Calculated properties

* MgCdS2 (space group P4/mmm, tetragonal), on the lattice of MgCdSe2: HSE06 calculated bandgap 1.20 eV
* VMnAl (space group I4mm, tetragonal): r2SCAN d(log moment)/d(log volume) 1.41, modulus of hydrostatic compression 104 GPa
* Fe2GeO4 (space group I41/a): r2SCAN+U net magnetization 0.00 μB per atom
* Cs2LaReN4 (space group Pmn21): r2SCAN density ρ 5.88 g/cm3, energy of cohesion 4.81 eV atom⁻¹
* SrMn(AsO4)2 (space group C2/m, monoclinic): HSE06 size of the largest magnetic moment inside any manganese atomic sphere 2.59 μ_B
* Ni3Ir2 (space group R-3m, rhombohedral): r2SCAN Curie temperature 635 K, mean-field ordering temperature 850 K, paramagnetic Curie–Weiss temperature 823 K, spin-wave bandwidth 808 meV
* Hf3CSe3 (space group P21/m, monoclinic): r2SCAN density of electronic states at ε_F 0.20 per eV per atom
* TaNbMoNi (space group F-43m, cubic), on the lattice of TaNbMoRh: WC density of electronic states g(E) within roughly 0.2 eV on either side of the Fermi level 1.165 states/eV per atom, average band velocity magnitude at E_F 3.066 10⁵ m/s, highest spin magnetic moment among all atomic sites 0.000 μ_B